LiCuCO3 in P21/c, Cu on Li's site / r2SCAN with HSE06 band edges / (0/+) charge transition level above the VBM 1.11 eV / (0/+) charge transition level below the CBM 2.45 eV / (2-/0) charge transition level above the VBM 2.50 eV / (2-/0) charge transition level below the CBM 1.06 eV